First-principles data

| Crystal | Space group | Case | Functional | Result | experiment |
|---|---|---|---|---|---|
| permingeatite (Cu₃SbSe₄) | - | - | HSE06+D3 | C33 92.7 GPa; C44 37.9 GPa; C66 39.1 GPa | - |
| hexagonal TiMo₂SiC₂ | P6₃/mmc | - | PBEsol | C33 388.9 GPa; C44 189.4 GPa; Poisson's ratio from the Hill-averaged bulk and shear moduli 0.276; polycrystalline P-wave velocity 7.953 km/s; polycrystalline shear wave velocity 4.427 km/s; Debye temperature from elastic constants 649.9 K | - |
| trigonal Ti₅W₄ | P-3m1 | - | PBEsol | C33 242.9 GPa; C44 40.52 GPa; Poisson's ratio from the Hill-averaged bulk and shear moduli 0.385; polycrystalline P-wave velocity 4.564 km/s; polycrystalline shear wave velocity 1.976 km/s; Debye temperature from elastic constants 265.0 K | - |
| cubic Sr(NO₃)₂ | Pa-3 | - | PBEsol | C33 46.0 GPa; C44 18.2 GPa; C66 18.2 GPa | C44 15.9 GPa (cubic, single crystal, 293 K) |
| tetragonal LiHg₂BSe₄ | I-4 | - | PBEsol | C33 64.61 GPa; C44 22.25 GPa; Poisson's ratio from the Hill-averaged bulk and shear moduli 0.328; polycrystalline P-wave velocity 3.359 km/s; polycrystalline shear wave velocity 1.699 km/s; Debye temperature from elastic constants 200.8 K | - |
| tetragonal BaCdAgGe₂ | I-4m2 | - | PBEsol | C33 94.22 GPa; C44 46.34 GPa; Drude plasma energy ħω_p averaged over directions 4.388 eV; ħω_p,ab 4.377 eV; unscreened plasma frequency along c 4.409 eV; bulk resistivity × MFP, directional mean 20.20 10⁻¹⁶ Ω m² | - |
| Ti2GeC MAX phase | P63/mmc | - | r2SCAN0 | C33 334 GPa; C44 141 GPa; C66 117 GPa | - |
| GaAl4P4Bi | R3m | - | PBEsol | C33 139.6 GPa; C44 26.07 GPa; Poisson's ratio from the Hill-averaged bulk and shear moduli 0.307; polycrystalline P-wave velocity 5.496 km/s; polycrystalline shear wave velocity 2.900 km/s; Debye temperature from elastic constants 343.3 K | - |
| YCuP | I41md | - | PBEsol | C33 255.1 GPa; C44 78.50 GPa; Poisson's ratio from the Hill-averaged bulk and shear moduli 0.235; polycrystalline P-wave velocity 6.179 km/s; polycrystalline shear wave velocity 3.637 km/s; Debye temperature from elastic constants 466.4 K | - |
| SrY2Cl8 | P4/mmm | - | PBEsol | C33 58.52 GPa; C44 9.36 GPa; Poisson's ratio from the Hill-averaged bulk and shear moduli 0.306; polycrystalline P-wave velocity 4.436 km/s; polycrystalline shear wave velocity 2.346 km/s; Debye temperature from elastic constants 262.9 K | - |
| tetragonal PbB₂Se₄ | I422 | - | PBEsol | C33 132.8 GPa; C44 23.33 GPa; Poisson's ratio from the Hill-averaged bulk and shear moduli 0.273; polycrystalline P-wave velocity 3.612 km/s; polycrystalline shear wave velocity 2.018 km/s; Debye temperature from elastic constants 240.7 K | - |
| trigonal MgYAlPb₂ | P3m1 | - | HSE03 | C33 89.21 GPa; C44 29.82 GPa; Poisson's ratio from the Hill-averaged bulk and shear moduli 0.273; polycrystalline P-wave velocity 3.607 km/s; polycrystalline shear wave velocity 2.015 km/s; Debye temperature from elastic constants 221.9 K | - |
| Mg2Zn3S3Te2 | R3m | - | PBEsol | C33 105.1 GPa; C44 14.99 GPa; Poisson's ratio from the Hill-averaged bulk and shear moduli 0.334; polycrystalline P-wave velocity 4.458 km/s; polycrystalline shear wave velocity 2.227 km/s; Debye temperature from elastic constants 257.6 K | - |
| beta-AgI | P63mc | - | r2SCAN+D3 | C33 42.4 GPa; C44 3.7 GPa; C66 3.9 GPa | C33 35.4 GPa (β, single crystal, 298 K, constant electric field), C44 3.73 GPa (β, single crystal, 298 K, constant electric field), C66 3.99 GPa (wurtzite, 298 K) |
| TlInRuH6 | P312 | - | HSE06 | C33 51.57 GPa; C44 12.48 GPa; Poisson's ratio from the Hill-averaged bulk and shear moduli 0.315; polycrystalline P-wave velocity 3.343 km/s; polycrystalline shear wave velocity 1.736 km/s; Debye temperature from elastic constants 247.4 K | - |
| Ca5OSe4 | I-4m2 | - | PBEsol | C33 50.03 GPa; C44 3.26 GPa; Poisson's ratio from the Hill-averaged bulk and shear moduli 0.403 | - |
| hexagonal La₂PtCuP₂ | P-6m2 | - | PBEsol | C33 145.8 GPa; C44 51.41 GPa; Drude plasma energy ħω_p averaged over directions 2.486 eV; ħω_p,ab 2.849 eV; unscreened plasma frequency along c 1.518 eV; bulk resistivity × MFP, directional mean 17.70 10⁻¹⁶ Ω m² | - |
| hexagonal FeGa₆Ge₂ | P-62m | in the FeAl₆Ge₂ lattice | r²SCAN | C33 162.9 GPa; C44 35.80 GPa; Poisson's ratio from the Hill-averaged bulk and shear moduli 0.333; polycrystalline P-wave velocity 4.613 km/s; polycrystalline shear wave velocity 2.307 km/s; Debye temperature from elastic constants 307.1 K | - |
| β-PdH | - | - | r2SCAN+D3 | C33 226 GPa; C44 67.7 GPa; C66 67.7 GPa | - |
| hexagonal Ta₄MgC₂As | P-6m2 | - | HSE06 | C33 271.5 GPa; C44 127.4 GPa; Poisson's ratio from the Hill-averaged bulk and shear moduli 0.207; polycrystalline P-wave velocity 5.195 km/s; polycrystalline shear wave velocity 3.158 km/s; Debye temperature from elastic constants 422.0 K | - |
| tetragonal Ti₂SiAsTe₂ | P-4m2 | - | rVV10 | C33 48.28 GPa; C44 15.72 GPa; Poisson's ratio from the Hill-averaged bulk and shear moduli 0.246 | - |
| trigonal CaLaPd₂Sb₂ | P-3m1 | - | r²SCAN | C33 74.05 GPa; C44 29.45 GPa; Poisson's ratio from the Hill-averaged bulk and shear moduli 0.323; polycrystalline P-wave velocity 3.930 km/s; polycrystalline shear wave velocity 2.009 km/s; Debye temperature from elastic constants 228.9 K | - |
| rhombohedral RbTi₂(PO₄)₃ | R-3c | - | rVV10 | C33 219 GPa; C44 78.6 GPa; C66 47.5 GPa | - |
| La2Rh3Cd | R-3m | on the lattice of La2Rh3Zn | HSE06 | C33 296.9 GPa; C44 42.64 GPa; Poisson's ratio from the Hill-averaged bulk and shear moduli 0.351; polycrystalline P-wave velocity 4.476 km/s; polycrystalline shear wave velocity 2.146 km/s; Debye temperature from elastic constants 269.5 K | - |